1. CdZnSe2 (cadmium zinc selenide) [R3m, No. 160]: PW91 cell volume (hexagonal axes) 317.6 Å³, number of formula units Z 3, volume per atom 26.47 Å³
2. Cs2Sn2Se3 (cesium tin selenide) [I2_13, No. 199]: r2SCAN+rVV10 cell volume V (Z = 4) 1246 Å³